DFT results

compound	symmetry	method	result
YGa3N4	Cm	r²SCAN	volume of the unit cell (Z = 2) 207.7 Å³; volume per atom 12.98 Å³
Ta₂NbCN₂	P6̄m2, #187	PET-MAD-S 1.6 (machine-learned potential)	unit cell volume (6 atoms) 66.41 Å³
chromium gallium nitride Cr₂GaN	P6₃/mmc, #194	r2SCAN+rVV10	volume of the conventional unit cell (Z = 2) 92.00 Å³
gallium aluminum phosphide GaAl₄P₅	R3m, #160	LDA	unit cell volume (hexagonal axes) 598.4 Å³; number of formula units Z 3